Simulation summary

r2SCAN run on orthorhombic CrGeAsO (Pmc21) finished: ⟨V_Bader⟩(Cr) = 12.6 Å^3, ⟨V_Bader⟩(Ge) = 16.2 Å^3, ⟨V_Bader⟩(As) = 23.8 Å^3, ⟨V_Bader⟩(O) = 13.9 Å^3
HSEsol run on orthorhombic PbTlBr3 (Cmcm) finished: calculated minimum direct band gap = 3.18 eV, calculated band gap including spin-orbit coupling = 2.50 eV, theoretical density = 6.39 g/cm3, formation energy with respect to competing phases = 8 meV per atom
r²SCAN+rVV10 run on 2H-NbSe2 (P63/mmc) finished: exfoliation energy = 22.58 meV Å⁻², exfoliation energy E_exf (dispersion term omitted) = 4.6 meV Å⁻²
r2SCAN run on amorphous Ca70Mg30 (remark: a learned potential made the glass; not converged) finished: Seebeck coefficient (300 K) = 5.7 μV K⁻¹
r²SCAN with HSE06 band edges run on tetragonal HgAg2GeS4 (I-42m), Cr at the Ge position, at the allowed chemical potentials that minimize its formation energy finished: formation energy with the Fermi level at midgap = 1.08 eV
PBEsol run on tetragonal B4CN2 (I41/amd) finished: total magnetic moment per atom = 0.00 μ_B/atom
HSE06, as a correction to r²SCAN+rVV10 run on cubic ordered Mg0.25Cd0.75Se (P-43m), (110) facet finished: surface HSE06 ionization potential = 6.47 eV, depth of the HSE06 conduction band edge below the vacuum level at the most stable surface = 4.35 eV
HSE06+SOC run on Li2W2O7 (P-1), electrons (remark: The electrons are so heavy that they may hop rather than move in bands, which the calculation assumes) finished: (PF/τ)_max (300 K) = 3.9 ×10¹⁰ W/(m K² s), (PF/τ)_max (600 K) = 4.0 ×10¹⁰ W/(m K² s), (PF/τ)_max (900 K) = 3.7 ×10¹⁰ W/(m K² s)